DFT results

orthorhombic HfSi2C3 (Pmm2) by GGA-PBEsol → lowest zone-center optical phonon frequency (negative if imaginary) 70.46 cm-1, directionally averaged lattice thermal conductivity κL at room temperature 35.18 W/(m·K), average lattice thermal conductivity of the isotopically pure crystal at room temperature 36.98 W/(m·K)